Computed values

| formula | space group | theory | result |
|---|---|---|---|
| ZrSi4C2Ge3 | Imm2 | r²SCAN | volume of the unit cell 338.3 Å³; number of formula units Z 2 |
| Sc2Si2Se7 | C2/m | r²SCAN | volume of the unit cell (22 atoms) 575.1 Å³ |
| Tl2SrS2 | R-3m, no. 166 | r²SCAN | volume of the unit cell (hexagonal axes) 452.7 Å³; number of atoms in the cell 15 |
| Rh | Fm-3m | PET-OMat-S (machine-learned potential) | volume of the unit cell (4 atoms) 56.16 Å³ |
| LiSrAl3N4 | P-1 | SCAN | volume of the unit cell 410.4 Å³; number of atoms in the cell 36; volume per atom 11.40 Å³ |
| NiIr3 | P4/mmm, no. 123 | PET-OMat-S (machine-learned potential) | volume of the unit cell (Z = 1) 54.52 Å³ |
| Al5P4As | Imm2, no. 44 | GGA-PBEsol | volume of the unit cell (20 atoms) 418.6 Å³ |
| Al2B4N3P3 | Cm | PET-OMat-S (machine-learned potential) | volume of the unit cell 253.3 Å³; number of formula units Z 2 |
| rock salt indium nitride | Fm-3m, no. 225 | GGA-PBE | volume of the unit cell (Z = 4) 104.4 Å³; volume per atom 13.05 Å³ |
| YCu | Pm-3m | PET-OMATPES (a learned potential that was trained on r²SCAN), at its own relaxed structure and not DFT's | volume of the unit cell (Z = 1) 41.48 Å³ |
| Tl2Sn2S3 | C2/c, no. 15 | r²SCAN+rVV10 | volume of the unit cell (28 atoms) 765.2 Å³ |
| Hf4Zr3C3N4 | I4mm, no. 107 | PET-OMat-S (machine-learned potential) | volume of the unit cell (Z = 2) 342.9 Å³ |